Computed values

r2SCAN+D4 run on hexagonal Br3 Ga1 (P6₃/mmc) finished: magnetic moment = 0.0 μB/atom
PBE run on antiperovskite Sr₃PbO (Pm-3m) finished: magnetic moment = 0.0 μB/atom
PBE run on rhombohedral B1 Cr1 S3 (R-3c) finished: magnetic moment = 0.0 μB/atom
r2SCAN+rVV10 run on rhombohedral Cl1 I1 N2 Zr2 (R-3m) finished: magnetic moment = 0.0 μB/atom
r2SCAN run on monoclinic Cr2 Mn1 Se4 (C2/m) finished: magnetic moment = 0.0 μB/atom
r2SCAN+rVV10 run on tetragonal Br2 Ce1 Fr2 I4 (I4/mmm) finished: magnetic moment = 0.0 μB/atom
PBE run on TmCrO3 (Pnma) (remark: 4f moments left out) finished: magnetic moment = 0.0 μB/atom
LDA run on Ca2PtPb (P4/mmm) finished: magnetic moment = 0.0 μB/atom
r2SCAN run on trigonal F6 Re1 Tl2 (P-3m1) finished: magnetic moment = 0.0 μB/atom
r2SCAN+rVV10 run on K4NiP2 (R-3m) finished: magnetic moment = 0.0 μB/atom
r2SCAN run on monoclinic Mn1 P2 (C2/m) finished: magnetic moment = 0.0 μB/atom
r2SCAN+rVV10 run on Lu8Te (P-62m) finished: magnetic moment = 0.0 μB/atom